Calculated properties

AgMg2F6 (space group P42/mnm) by HSE06 → magnetic moment 0.00 μB/atom